Calculations on VCuK<sub>2</sub>S<sub>4</sub> [Fddd] with SevenNet-l3i5 (machine-learned potential) yield a cell volume V (64 atoms) of 1639 Å³.
With PET-OMat-S (machine-learned potential), we obtain for Pb4BeS4Se [Cm] a unit cell volume of 541.5 Å³, a number of atoms in the cell of 20 and a volume per atom of 27.07 Å³.
Calculations on rock-salt zirconium(IV) carbide with MS2 yield a unit-cell volume of 103.3 Å³ and a number of formula units Z of 4.
With TM, we obtain for HfSH<sub>2</sub> [R3m] a conventional cell volume (hexagonal axes) of 128.8 Å³ and a number of formula units Z of 3.
Calculations on delta1-molybdenum mononitride with SCAN+rVV10 yield a unit-cell volume (2 atoms) of 20.05 Å³.
With PBE+D3, we obtain for alpha-elemental tin [Fd-3m] a unit cell volume of 289.4 Å³, a number of atoms in the cell of 8 and a volume per atom of 36.18 Å³.
With MACE-MPA-0 (machine-learned potential), we obtain for PbZn4Se5 [I4/mmm] a volume of the unit cell of 436.1 Å³ and a number of atoms in the cell of 20.
With r²SCAN, we obtain for BiCaTeSeBr [C2/m] a conventional cell volume (20 atoms) of 682.7 Å³ and a volume per atom of 34.13 Å³.
Calculations on Al<sub>4</sub>AuPd [I4<sub>1</sub>/amd] with r²SCAN yield a volume of the unit cell of 423.6 Å³, a number of formula units Z of 4 and a volume per atom of 17.65 Å³.
Calculations on La4PdSeS2 [P2/m] with PBEsol yield a volume of the conventional unit cell of 206.5 Å³, a number of atoms in the cell of 8 and a volume per atom of 25.81 Å³.
With HSE12, we obtain for CuWHf [P4/nmm] a unit cell volume (Z = 2) of 98.10 Å³.
Calculations on Cr<sub>2</sub>TiSiC<sub>4</sub> [P3m1] with AM05 yield a unit cell volume (Z = 1) of 85.38 Å³.
Calculations on As<sub>4</sub>S<sub>5</sub> (tetraarsenic pentasulfide) [P2<sub>1</sub>] with r2SCAN+rVV10 yield a volume of the conventional unit cell of 465.3 Å³ and a number of atoms in the cell of 18.
With LDA, we obtain for KLaSe2 [P63/mmc] a cell volume V of 242.1 Å³ and a number of atoms in the cell of 8.
With r²SCAN, we obtain for Ru<sub>2</sub>BaO<sub>6</sub> [P-31m] a unit-cell volume (Z = 1) of 133.0 Å³.
Calculations on hexagonal BaBr2 [P-62m] with PET-OMat-S (machine-learned potential) yield a unit cell volume of 318.1 Å³ and a number of atoms in the cell of 9.